Calculated properties

CHGNet 0.3.0 (machine-learned potential) predicts that Mo (space group I4/mmm) has a cell volume of 31.90 Å³, a number of atoms in the cell of 2 and a volume per atom of 15.95 Å³.